Formula	Space group	Case	Functional	Result
akimotoite (MgSiO3)	R-3	(0001) surface, 9.2 Å film	DFT (PBE)	surface ionization energy 5.1 eV
rhombohedral CaSb2S4	#166	-	r2SCAN+rVV10	formation energy -0.9 eV per atom